| compound | space group | functional | 3d orbital population per Zn atom (occupied states) | centroid of the occupied Zn 3d PDOS (E<sub>VBM</sub> = 0) [eV] | 2p orbital population per B atom (occupied states) | centroid of the occupied B 2p PDOS (E<sub>VBM</sub> = 0) [eV] | 2p orbital population per O atom (occupied states) | centroid of the occupied O 2p PDOS (E<sub>VBM</sub> = 0) [eV] |
|---|---|---|---|---|---|---|---|---|
| Zn4B6O12Se | I-43m | r²SCAN | 10 | -4.30 | 1.1 | -5.99 | 5.0 | -3.49 |